Computed values

rhombohedral Sn3SrCs4Te9 (R3), 119Sn Mössbauer effect by r²SCAN+rVV10 -> isomer shift against CaSnO3 or SnO2 (Sn) 1.83 mm/s, quadrupole splitting (Sn) -0.76 mm/s, field gradient Vzz (Sn) 8.19 ×10²¹ V/m², field gradient's asymmetry (Sn) 0.84
hexagonal Sn2Ir3Sr (P6/mmm), 119Sn Mössbauer effect by r²SCAN -> isomer shift against CaSnO3 or SnO2 (Sn) 1.44 mm/s, quadrupole splitting (Sn) 1.14 mm/s, field gradient Vzz (Sn) -13.8 ×10²¹ V/m², field gradient's asymmetry (Sn) 0.00
orthorhombic SnInLi2 (Pmmn), 119Sn Mössbauer effect by r²SCAN -> isomer shift against CaSnO3 or SnO2 (Sn) 2.17 mm/s, quadrupole splitting (Sn) -0.41 mm/s, field gradient Vzz (Sn) 4.46 ×10²¹ V/m², field gradient's asymmetry (Sn) 0.79
trigonal SnRh3Sc2 (P-3m1), 119Sn Mössbauer effect by r²SCAN -> isomer shift against CaSnO3 or SnO2 (Sn) 1.33 mm/s, quadrupole splitting (Sn) 0.05 mm/s, field gradient Vzz (Sn) -0.63 ×10²¹ V/m², field gradient's asymmetry (Sn) 0.00
hexagonal SnZr4N2S (P-6m2), 119Sn Mössbauer effect by r²SCAN -> isomer shift against CaSnO3 or SnO2 (Sn) 2.03 mm/s, quadrupole splitting (Sn) 2.25 mm/s, field gradient Vzz (Sn) -27.2 ×10²¹ V/m², field gradient's asymmetry (Sn) 0.00
tetragonal SnCu4Ba2Ge3 (P-4m2), 119Sn Mössbauer effect by r²SCAN -> isomer shift against CaSnO3 or SnO2 (Sn) 2.07 mm/s, quadrupole splitting (Sn) 1.67 mm/s, field gradient Vzz (Sn) -20.2 ×10²¹ V/m², field gradient's asymmetry (Sn) 0.00
trigonal SnNpBr6 (P-31c), 119Sn Mössbauer effect by r²SCAN -> isomer shift against CaSnO3 or SnO2 (Sn) 4.15 mm/s, quadrupole splitting (Sn) 0.01 mm/s, field gradient Vzz (Sn) -0.091 ×10²¹ V/m², field gradient's asymmetry (Sn) 0.00
hexagonal SnNbTiC (P63mc), 119Sn Mössbauer effect by r²SCAN -> isomer shift against CaSnO3 or SnO2 (Sn) 1.99 mm/s, quadrupole splitting (Sn) 2.31 mm/s, field gradient Vzz (Sn) -27.8 ×10²¹ V/m², field gradient's asymmetry (Sn) 0.00
Zr6SnBi2 (P-62m), 119Sn Mössbauer spectrum by r²SCAN -> isomer shift against CaSnO3 or SnO2 (Sn) 1.71 mm/s, quadrupole splitting (Sn) 0.86 mm/s, field gradient Vzz (Sn) -10.3 ×10²¹ V/m², field gradient's asymmetry (Sn) 0.00
monoclinic SnMgK2Cl6 (P21/c), 119Sn Mössbauer effect by r²SCAN+rVV10 -> isomer shift against CaSnO3 or SnO2 (Sn) 4.40 mm/s, quadrupole splitting (Sn) 0.08 mm/s, field gradient Vzz (Sn) -0.92 ×10²¹ V/m², field gradient's asymmetry (Sn) 0.83
orthorhombic SnInIrCa (Amm2), 119Sn Mössbauer effect by r²SCAN -> isomer shift against CaSnO3 or SnO2 (Sn) 1.74 mm/s, quadrupole splitting (Sn) -1.07 mm/s, field gradient Vzz (Sn) 12.7 ×10²¹ V/m², field gradient's asymmetry (Sn) 0.35
rhombohedral SnAgNa2Cl6 (R3), 119Sn Mössbauer effect by r²SCAN+rVV10 -> isomer shift against CaSnO3 or SnO2 (Sn) 2.93 mm/s, quadrupole splitting (Sn) 0.02 mm/s, field gradient Vzz (Sn) -0.20 ×10²¹ V/m², field gradient's asymmetry (Sn) 0.00